r2SCAN meta-GGA gives LiGdSeS (space group R3m) a magnetic moment of 0.00 Bohr magnetons per atom. r²SCAN+rVV10 predicts that CuV2Te4 (space group No. 227) has a magnetic moment of 0.52 Bohr magnetons per atom. optB86b-vdW predicts that pyrite iron disulfide (space group No. 205) has a magnetic moment of 0.00 Bohr magnetons per atom. r²SCAN+U gives RbNpCl5 (space group C2/c) a magnetic moment of 0.00 Bohr magnetons per atom.